First-principles data

According to DFT (r2SCAN), Mg4PtCu in I422 has a calculated band-gap energy of 0.00 eV.

According to hybrid DFT (HSE06), monoclinic Sc2Hf3TiN6 in C2/m, No. 12 has a calculated band-gap energy of 0.00 eV.

According to DFT-PBEsol, orthorhombic Ba3CaSe4 in Cmmm, No. 65 (on the lattice of Ba3CaTe4) has a calculated band-gap energy of 2.06 eV.

At the BEEF-vdW level, Ti4C2PSe in P-6m2 shows a calculated band-gap energy of 0.00 eV.

According to HSE06+D3, monoclinic Zr2TiPtS8 in P2/m, No. 10 has a calculated band-gap energy of 1.30 eV.

At the hybrid DFT (HSE06) level, tetragonal Ba2Sr2Bi2S in I4/mmm, No. 139 shows a calculated band-gap energy of 1.07 eV.

According to hybrid DFT (HSE06), PdV4S8 in I-4m2 has a calculated band-gap energy of 0.00 eV.

As measured, Sb2S3 (Pnma) has a band gap of 1.68 eV. At the HSE06+D3 level, orthorhombic antimony(III) sulfide in Pnma, No. 62 shows a calculated band-gap energy of 1.69 eV.

According to hybrid DFT (HSE06), rhombohedral ScGaAl2N4 in R3m, No. 160 (+2.25% biaxial strain in the (0001) plane, other dimensions held) has a calculated band-gap energy of 3.61 eV.

At the DFT (r2SCAN) level, tetragonal Rb2TlSbO4 in I-4, No. 82 shows a calculated band-gap energy of 3.02 eV.

At the DFT-PBEsol level, tetragonal MoPt4 in I4/m, No. 87 (-1.2% biaxial strain in the (001) plane) shows a calculated band-gap energy of 0.00 eV.

At the DFT (r2SCAN) level, hexagonal TbNiZn in P-62m, No. 189 (remark: 4f levels left out) shows a calculated band-gap energy of 0.00 eV.